{"formula": "Ge₅C₃", "sg": "No. 215", "xc": "DFT (r2SCAN)", "unit cell volume [Å³]": 115.0, "number of atoms in the cell": 8}
{"formula": "Th₂SiH₂S", "sg": "No. 164", "xc": "DFT (r2SCAN)", "cell volume V (Z = 1) [Å³]": 107.5}
{"formula": "RhSn₂", "sg": "No. 225", "xc": "hybrid DFT (HSE06)", "conventional cell volume (Z = 4) [Å³]": 252.6}
{"formula": "Y4SiPSe2", "sg": "P2/m", "xc": "DFT (PBEsol)", "unit cell volume [Å³]": 185.5, "number of formula units Z": 1, "volume per atom [Å³]": 23.18}
{"formula": "HfCr₃C₂N₂", "sg": "No. 2", "xc": "DFT (r2SCAN)", "unit cell volume (8 atoms) [Å³]": 74.15}
{"formula": "Hf₃Br₂Cl₄", "sg": "No. 156", "xc": "SevenNet-0+D3(BJ) (machine-learned potential)", "unit cell volume [Å³]": 200.4, "number of atoms in the cell": 9, "volume per atom [Å³]": 22.27}
{"formula": "SrPtIn", "sg": "Pnma", "xc": "DFT (PBEsol)", "unit-cell volume (Z = 4) [Å³]": 285.8, "volume per atom [Å³]": 23.81}
{"formula": "CuAuSe", "sg": "No. 88", "xc": "r2SCAN+rVV10", "unit cell volume [Å³]": 1776, "number of atoms in the cell": 48, "volume per atom [Å³]": 37.01}
{"formula": "KBiF₆", "sg": "No. 166", "xc": "DFT (r2SCAN)", "cell volume (hexagonal axes, Z = 3) [Å³]": 390.2, "volume per atom [Å³]": 16.26}
{"formula": "RbCdSbCl₆", "sg": "No. 149", "xc": "hybrid DFT (HSE06)", "volume of the conventional unit cell (9 atoms) [Å³]": 302.5}
{"formula": "Re₄OsAl₃", "sg": "No. 123", "xc": "DFT (r2SCAN)", "unit cell volume (Z = 1) [Å³]": 112.6}
{"formula": "Ca2AlTaO6", "sg": "P21/c", "xc": "DFT (r2SCAN)", "unit cell volume (20 atoms) [Å³]": 221.2}
{"formula": "CoRuAl₂", "sg": "No. 123", "xc": "r2SCAN+rVV10", "cell volume [Å³]": 49.08, "number of formula units Z": 1}
{"formula": "CoSe2", "sg": "C2/m", "xc": "DFT (r2SCAN)", "volume of the unit cell [Å³]": 308.4, "number of atoms in the cell": 18}
{"formula": "LiInUCl₆", "sg": "No. 163", "xc": "r2SCAN+U", "unit cell volume (18 atoms) [Å³]": 551.3}
{"formula": "WMoC₂", "sg": "No. 187", "xc": "DFT (r2SCAN)", "cell volume [Å³]": 41.52, "number of formula units Z": 1, "volume per atom [Å³]": 10.38}
{"formula": "Ba₂Ca₆ZnAg₃", "sg": "No. 107", "xc": "PET-OMAD-S (machine-learned potential)", "cell volume (24 atoms) [Å³]": 766.4}
{"formula": "ZrRu₃Si₂", "sg": "No. 191", "xc": "PET-OMat-S (machine-learned potential)", "volume of the conventional unit cell (Z = 1) [Å³]": 93.21}
{"formula": "CaIrRuGe₂", "sg": "No. 119", "xc": "optB88-vdW", "cell volume [Å³]": 185.6, "number of atoms in the cell": 10}
{"formula": "gamma-Nb₅Si₃", "xc": "DFT (r2SCAN)", "unit-cell volume (16 atoms) [Å³]": 259.7}
{"formula": "InGa5P6", "sg": "R3", "xc": "DFT (r2SCAN)", "volume of the conventional unit cell (hexagonal axes) [Å³]": 759.6, "number of formula units Z": 3}
{"formula": "VOsIrZn", "sg": "No. 129", "xc": "DFT (r2SCAN)", "unit cell volume [Å³]": 108.0, "number of atoms in the cell": 8, "volume per atom [Å³]": 13.50}
{"formula": "Ca₂RhO₄", "sg": "No. 64", "xc": "MACE-MPA-0 (machine-learned potential)", "unit cell volume (Z = 4) [Å³]": 357.9}
{"formula": "In2AlP3", "sg": "Cc", "xc": "r2SCAN+rVV10", "unit cell volume [Å³]": 566.9, "number of atoms in the cell": 24}
{"formula": "MoPt₈", "sg": "No. 139", "xc": "PET-OMat-S (machine-learned potential)", "volume of the unit cell (18 atoms) [Å³]": 279.4, "volume per atom [Å³]": 15.52}
{"formula": "Pt9Si", "sg": "Cmmm", "xc": "DFT (r2SCAN)", "unit cell volume [Å³]": 313.2, "number of formula units Z": 2}
{"formula": "MgZnSe2", "sg": "R3m", "xc": "MACE-MPA-0 (machine-learned potential)", "unit cell volume (hexagonal axes, 12 atoms) [Å³]": 305.7}
{"formula": "Sb4Se3Te2S", "sg": "Pm", "xc": "PET-OMat-S+D3(BJ) (machine-learned potential)", "unit-cell volume (10 atoms) [Å³]": 278.1, "volume per atom [Å³]": 27.81}
{"formula": "WMoTe4", "sg": "Pm", "xc": "PBE+D3(BJ)", "volume of the unit cell [Å³]": 291.1, "number of formula units Z": 2}
{"formula": "L12 FePt₃", "sg": "No. 221", "xc": "SevenNet-0 (machine-learned potential)", "remark": "not the ground state", "conventional cell volume (Z = 1) [Å³]": 58.49}
{"formula": "CoNi₂Cu₅", "sg": "No. 160", "xc": "DFT (PBEsol)", "volume of the unit cell (hexagonal axes) [Å³]": 262.3, "number of atoms in the cell": 24, "volume per atom [Å³]": 10.93}
{"formula": "ZrP", "sg": "No. 160", "xc": "DFT (PBEsol)", "volume of the unit cell (hexagonal axes, Z = 6) [Å³]": 217.5}